According to BEEF-vdW, Au7Li [I4/mmm] has a volume of 18 Å³ per atom.
According to r2SCAN, Ca2Au3Ge [Pmm2] has a permittivity at 633 nm (ε1) of -0.50 and a permittivity at 633 nm (ε2) of 10.
At the r2SCAN level, KGaCr2O8 [P-3] shows an energy above hull of 6 meV/atom, a cohesive energy of 4.74 eV/atom and a density of 3.33 g/cm³.
According to r2SCAN + SOC, valence-band holes in V3Zn2N [P4_132] (remark: The undoped crystal's own electrons and holes change the coefficient by 10 μV/K or more up to 10²¹ per cm³ at 300 K, up to 10²¹ at 600 K and up to 10²¹ at 900 K, and the second set's often at heavier doping and lower temperature too. Those values, of which some even have their sign reversed, hang on the overlap, and on giving electrons and holes the same relaxation time. r2SCAN can close a real gap. HSE06 gives these bands no gap) has a Seebeck coefficient at 600 K (doping 1e+18 per cm³) of -20 μV/K, a Seebeck coefficient at 600 K (doping 1e+19 per cm³) of -20 μV/K, a Seebeck coefficient at 600 K (doping 1e+20 per cm³) of -18 μV/K and a Seebeck coefficient at 600 K (doping 1e+21 per cm³) of 10 μV/K.
According to r2SCAN, Mg2MoO4(SeO3) [P2_1] has a powder d of 0.57 pm/V, a largest d with pump and harmonic polarised alike of 0.90 pm/V and a Miller ratio of 0.065 pm/V.
According to r2SCAN, La3IrAg [Pnma] has a states at the Fermi level of 0.84 per eV per atom.
At the r2SCAN+rVV10 level, the (001) surface plane of Ca2Ir2Al3 [C2/m] (12.8 Å thick) (remark: doubtful) shows a density of states within about 0.2 eV of the Fermi level of 0.426 states/eV per atom.
According to r2SCAN+rVV10, WMoTe4 [R3m] has a density of 8.455 g/cm³, a mean distance to the nearest neighbour of 2.722 Å, a lattice constant a of 3.545 Å, a lattice constant c of 42.79 Å and a mean distance from the Te site to its 3 nearest neighbours of 2.722 Å.